Computed values

At the r2SCAN+D3(BJ) level, an isolated sheet of monoclinic MoS2Te2W (Pm, no. 6) (thickness of 2 layers) shows a cleaving energy of 0.63 J/m². According to rVV10, an isolated sheet of rhombohedral I3Sc (R-3, no. 148) (thickness 1 layer) has a cleaving energy of 0.27 J/m². At the rev-vdW-DF2 level, an isolated sheet of orthorhombic ClSSc (Pmmn, no. 59) (thickness of 3 layers) shows a cleaving energy of 0.24 J/m². At the rVV10 level, an isolated sheet of orthorhombic S3Ti (Cmcm, no. 63) (thickness of 2 layers) shows a cleaving energy of 0.39 J/m².